Computed values

According to r2SCAN, LaMg$_3$Zn$_3$ (P6$_3$/m, no. 176) has a CIELAB lightness L* of 88, a CIELAB a* (+ red, − green) of 1, a CIELAB b* (+ yellow, − blue) of -1 and a C*$_{ab}$ of 1.
According to HSE06+D3, an ultrathin sheet of HfZr$_2$S$_6$ (R$\bar{3}$, no. 148) (1 monolayer) has a cleavage energy of 0.2 J m-2.
According to DD-RSH-CAM, a native Hf interstitial in Hf$_3$GeO$_8$ (P$\bar{4}$3m, no. 215) has a (2−/3−) triple acceptor level above the valence band of 6.54 eV, a (2−/3−) triple acceptor level below the conduction band of 0.66 eV, a (3−/4−) transition level above the valence band of 6.99 eV and a (3−/4−) transition level below the conduction band of 0.21 eV.
At the r2SCAN level, Sc$_3$Zr$_5$N$_8$ (R$\bar{3}$m, no. 166) shows a calculated E$_g$ of 0.0 eV.